SrAl2GeO6 (P21/c); r²SCAN, averaged at 300 K, over all directions; avg. mh* 7.12 m₀